Computed values

PBE gives Ti₂Ge₃B₂O₁₃ in C2 a cell volume V of 1227 Å³ and a number of atoms in the cell of 40.
HSE06+D3 gives monazite neodymium(III) phosphate a unit cell volume of 287.5 Å³ and a number of formula units Z of 4.
PBEsol gives Ni₃Cu₂Pt intermetallic in C2/m a unit cell volume of 138.8 Å³ and a number of atoms in the cell of 12.
rev-vdW-DF2 gives TlBaOBr in Pmmn a unit cell volume of 227.0 Å³, a number of formula units Z of 2 and a volume per atom of 28.38 Å³.
mBEEF predicts that IrSiP in Pmn2₁ has a unit cell volume of 88.57 Å³ and a number of atoms in the cell of 6.
optB88-vdW gives RbCdPO₄ in I4̄ a cell volume V (14 atoms) of 267.3 Å³.
r2SCAN gives TiW5 in C2/m a cell volume of 189.9 Å³ and a number of formula units Z of 2.
r2SCAN gives InBN₂ in P4̄m2 a cell volume of 40.11 Å³, a number of formula units Z of 1 and a volume per atom of 10.03 Å³.